Crystal & Space group & Functional & Au 5d electron count per atom (filled states) & Centroid of the occupied Au 5d PDOS (E$_F$ = 0) [eV] & Al 3p electron count per atom (filled states) & Centroid of the occupied Al 3p PDOS (E$_F$ = 0) [eV] \\
\hline
CaMg$_2$Au$_2$Al$_2$ & R$\bar{3}$m & r²SCAN & 9.7 & -5.45 & 3.0 & -2.59 \\